Simulation summary

Cs4BiNbBr12 (R-3m)
functional: PBE
cell volume V (hexagonal axes): 2249 Å³
number of atoms in the cell: 54

tetragonal CoCrTi2 (P4/mmm, No. 123)
functional: PBEsol
unit cell volume: 51.80 Å³
number of atoms in the cell: 4
volume per atom: 12.95 Å³

trigonal Hf2SSe5Ti (P3m1, No. 156)
functional: rev-vdW-DF2
volume of the unit cell (9 atoms): 209.7 Å³
volume per atom: 23.30 Å³

orthorhombic K2PdS2 (Cmc21, No. 36)
functional: PET-OMat-S (machine-learned potential)
volume of the unit cell (Z = 4): 511.8 Å³